Calculated properties

r2SCAN meta-GGA run on CdPb2STe2 (P-3m1) finished: unit cell volume (6 atoms) = 178.2 Å³, volume per atom = 29.69 Å³
DFT-LDA run on ruthenium aluminide (P42/mmc) finished: unit cell volume (8 atoms) = 108.7 Å³, volume per atom = 13.58 Å³
rev-vdW-DF2 run on GeY2Sb2Te7 (P3m1) finished: unit cell volume = 384.1 Å³, number of atoms in the cell = 12
r2SCAN meta-GGA run on In5N4As (R3m) finished: unit cell volume (hexagonal axes, Z = 3) = 532.5 Å³, volume per atom = 17.75 Å³
PET-MAD (a learned potential that was trained on r2SCAN), at its own relaxed structure and not DFT's run on LiF (Fm-3m) finished: unit cell volume = 64.24 Å³, number of atoms in the cell = 8
DFT (PBEsol) run on AlIrBaO6 (P312) finished: unit cell volume (Z = 1) = 127.5 Å³
r2SCAN meta-GGA run on Ag2HgGeSeS3 (Cm) finished: unit cell volume = 382.1 Å³, number of atoms in the cell = 16
r2SCAN+rVV10 run on antiperovskite Sr3PbO (Pm-3m) finished: unit cell volume (Z = 1) = 135.8 Å³
r2SCAN meta-GGA run on CdCu2GeSeTe3 (Cm) finished: unit cell volume = 435.2 Å³, number of atoms in the cell = 16
DFT (PBE) run on tetrataenite (NiFe) finished: unit cell volume (2 atoms) = 22.64 Å³
r2SCAN meta-GGA run on Bi2K3O2F5 (Cmc21) finished: unit cell volume = 919.2 Å³, number of formula units Z = 4
DFT (PBEsol) run on Ir3Mn (P-6m2) finished: unit cell volume = 52.88 Å³, number of formula units Z = 1, volume per atom = 13.22 Å³
PET-MAD-S 1.6 (machine-learned potential) run on cadmium selenide (P63/mmc) finished: unit cell volume = 109.7 Å³, number of formula units Z = 2
rev-vdW-DF2 run on SnGeSb4Te8 (C2/m) finished: unit cell volume = 891.9 Å³, number of atoms in the cell = 28
PET-MAD-S 1.6 (machine-learned potential) run on Ge5SnSiC (Cm) finished: unit cell volume = 328.1 Å³, number of atoms in the cell = 16, volume per atom = 20.51 Å³
r2SCAN meta-GGA run on Al2Mn5Si (I4/mmm) finished: unit cell volume (16 atoms) = 206.4 Å³